Calculated properties

crystal  space group  system  functional  result
InSiTe₃  P3̄1m  As_{Te}, at the chemical potential limit most favorable to the defect  r²SCAN+rVV10 with HSE06 band edges  formation energy with the Fermi level at midgap 0.79 eV
LuCuO2  P63/mmc  -  DFT (r2SCAN)  volume 14.5 Å^3/atom
Nd3ON2  Immm  (150) surface  DFT (r2SCAN)  surface energy 1.17 J m-2
AuIn₅Se₈  F4̄3m  -  r²SCAN+rVV10  square root of the per-axis mean-square displacement (MSD) of Au at 0 K 0.051 Å; square root of the per-axis mean-square displacement (MSD) of In at 0 K 0.045 Å; square root of the per-axis mean-square displacement (MSD) of Se at 0 K 0.044 Å